HSE06 run on Al5Ga3N4As4 (space group Cm) finished: volume of the unit cell (32 atoms) = 532.9 Å³
PBEsol run on PdKCsH2 (space group I4mm) finished: volume of the unit cell = 234.0 Å³, number of formula units Z = 2
r²SCAN run on ordered Na0.5Li0.5C (space group Imm2) finished: volume of the unit cell = 120.9 Å³, number of atoms in the cell = 8
MACE-MPA-0 (machine-learned potential) run on RhLaSb (space group P-62m) finished: volume of the unit cell (Z = 3) = 209.6 Å³
HSE06 run on SrCa3Ru2Ga2 (space group Cm) finished: volume of the unit cell = 957.2 Å³, number of formula units Z = 4, volume per atom = 29.91 Å³
PBEsol run on MoTi3Si2 (space group P-3m1) finished: volume of the unit cell = 86.84 Å³, number of atoms in the cell = 6, volume per atom = 14.47 Å³
HISS run on Al2Pt3Sr (space group P6/mmm) finished: volume of the unit cell (Z = 1) = 108.3 Å³
r²SCAN+rVV10 run on Hf4MgTe8 (space group R-3m) finished: volume of the unit cell (hexagonal axes) = 1149 Å³, number of formula units Z = 3
PBEsol run on Pd4Pt5Rh (space group P4/mmm) finished: volume of the unit cell = 146.5 Å³, number of formula units Z = 1
r²SCAN run on Ba6Sr2RhAu (space group Fm-3m) finished: volume of the unit cell (Z = 4) = 2094 Å³, volume per atom = 52.34 Å³
r²SCAN run on Al3Nb5C (space group P6_3/mcm) finished: volume of the unit cell (18 atoms) = 282.8 Å³, volume per atom = 15.71 Å³
PBEsol run on CoGaZr4 (space group I422) finished: volume of the unit cell (Z = 2) = 222.4 Å³, volume per atom = 18.53 Å³
PET-OMat-S (machine-learned potential) run on W2Ta3C5 (space group C2/m) finished: volume of the unit cell (Z = 2) = 218.8 Å³
PBEsol run on Zn3Ta (space group P-6m2) finished: volume of the unit cell (4 atoms) = 60.83 Å³, volume per atom = 15.21 Å³
PBEsol run on Ni4TiZr2Si4 (space group Imm2) finished: volume of the unit cell = 297.2 Å³, number of atoms in the cell = 22
r²SCAN run on orthorhombic silicon diphosphide (space group Pnma) finished: volume of the unit cell = 515.8 Å³, number of formula units Z = 8
MACE-MPA-0 (machine-learned potential) run on Ag5Ba3 (space group Cmcm) finished: volume of the unit cell (32 atoms) = 1046 Å³, volume per atom = 32.70 Å³
r²SCAN+rVV10 run on SnAl2Te4 (space group P4/nbm) finished: volume of the unit cell (14 atoms) = 437.2 Å³
r²SCAN run on Sr2PtGeO6 (space group R-3) finished: volume of the unit cell (hexagonal axes) = 354.0 Å³, number of atoms in the cell = 30
r²SCAN run on FePdOTe (space group P4/nmm) (remark: doubtful: it relaxed to a cell whose proportions differ from the given one's by over 8%) finished: volume of the unit cell = 137.1 Å³, number of formula units Z = 2
r²SCAN+rVV10 run on ThIn2BaTe4 (space group P2/m) finished: volume of the unit cell = 303.0 Å³, number of formula units Z = 1
r²SCAN run on mercuric fluoride (HgF2) (space group P4_2/mnm) finished: volume of the unit cell (Z = 2) = 100.3 Å³
HSE12s run on Zn2LaSbAs (space group P4/nmm) finished: volume of the unit cell (Z = 2) = 231.5 Å³
PBEsol run on PtRb4As2 (space group R-3m) finished: volume of the unit cell (hexagonal axes) = 814.4 Å³, number of atoms in the cell = 21